Computed values

| formula | symmetry | method | remark | result |
|---|---|---|---|---|
| Pt (111) [Fm3̄m] deposited on GaS (0001) [P6₃/mmc], fit 2 | - | r2SCAN+rVV10 | this method failed a lab check: work of separation | interface separation energy 0.787 J/m2 |
| Cd3 Cl2 O2 | P2₁/c, no. 14 | SevenNet-0 (machine-learned potential) | - | atomic volume 19.5 Å3/atom |
| Cu1 La1 Se2 Sn1 Te1 | Cmcm, no. 63 | r2SCAN+rVV10 | - | electron mass parallel to the b-axis 0.42 m₀; electron effective mass me* along the a direction 0.44 m₀; me* along c 2.2 m₀ |
| Fm-3m TiC(100) on P6/mmm NbB2(10-11) | - | r2SCAN+rVV10 | - | interface separation energy 2.57 J/m2; shortest nearest-neighbor distance across the interface 1.64 Å; contact potential 0.117 eV |
| Co2 Ga2 Sc1 | I4/mmm, no. 139 | PBEsol | - | calculated E_gap 0.00 eV |
| C₂H₃ClCuN | Pnma, no. 62 | r2SCAN+rVV10 | - | energy above the ground-state hull 254 meV per atom; cohesive energy Ec 4.27 eV per atom; mass density 2.41 g/cm3 |
| HfMn2Al10 | Cmcm | r2SCAN | - | EFG tensor eigenvalue Vzz for Hf 4.97 ×10²¹ V/m²; EFG asymmetry parameter η at the Hf site 0.40; Hf quadrupolar coupling magnitude 405 MHz; highest zero-field quadrupole resonance frequency of the Hf nuclei 85.3 MHz; EFG tensor eigenvalue Vzz for Mn 1.48 ×10²¹ V/m²; EFG asymmetry parameter η at the Mn site 0.49 |
| Hg1 Li4 P2 | R3̄m, no. 166 | PBEsol | - | bulk modulus B 35 GPa |
| Cu1 Rh1 Ti4 | P4/mmm, no. 123 | r2SCAN | - | CIELAB lightness L* 83; CIELAB red-green coordinate a* -5; CIELAB yellow-blue coordinate b* 6; C* (CIELAB color) 8 |
| Na3 Pu2 S6 Zr1 | C2/m, no. 12 | HSE06 | - | calculated E_gap 0.00 eV |
| TiW | P42/mmc | MACE-MPA-0 (machine-learned potential) | - | atomic volume 16.1 Å3/atom |
| Be1 Mg1 P4 Si2 | I4̄, no. 82 | r2SCAN shifted to the HSE06 gap | - | calculated onset energy in excess of the band gap Eg 0.81 eV; energy at which direct absorption first reaches 10 per micrometre 3.24 eV; absorption coefficient at 589 nm from direct transitions 0.065 per μm; η_max of an ideal 0.5 μm thick solar cell (direct transitions only) 8.1 % |